First-principles data

Task: estimate the r2SCAN+rVV10 result for CaLaAuTe₃ (C2/m, no. 12).
Answer: Vzz(Ca) -1.55 ×10²¹ V/m², Ca-site field-gradient asymmetry parameter 0.52, modulus of the calcium nuclear quadrupole coupling e²Qq/h 1.53 MHz, highest Ca NQR frequency 0.319 MHz, Vzz(La) 2.29 ×10²¹ V/m² and La-site field-gradient asymmetry parameter 0.36